Formula; Symmetry; System; Functional; Remark; Result
C11H15NO2; #4; -; r2SCAN+rVV10; -; "electron density of states mass 4.0 m_e; effective density of conduction states at 300 K 2e+20 per cm³; distance to the next conduction band 0.15 eV; hole mass 14 m_e; hole density of states mass 10 m_e; effective density of valence states at 300 K 7.9e+20 per cm³"
In2Pt2Sr; #139; -; DFT (PBEsol); without LO-TO splitting; top optical phonon 166 cm⁻¹
AlTi5Sb3; #193; -; r2SCAN meta-GGA; -; states at Fermi level with spin-orbit coupling 0.57 per eV per atom
Sn2SiSSe5; #156; -; HSE06 hybrid DFT; -; theoretical band gap 0.83 eV
URb2I4F2; #12; -; r2SCAN+U; -; "energy above hull 52 meV/atom; density 4.46 g/cm³"
PtRh2Y; #166; -; r2SCAN meta-GGA; -; "mean Bader charge (Y) 1.78 e; mean Bader charge (Rh) -0.49 e; mean Bader charge (Pt) -0.80 e"
IrB3; #194; 193Ir Mössbauer spectrum; r2SCAN meta-GGA; -; isomer shift against Ir metal (Ir) -1.28 mm/s
Ga5Rh10Mn4Cr; #166; -; r2SCAN meta-GGA; -; states at the Fermi level 0.28 per eV per atom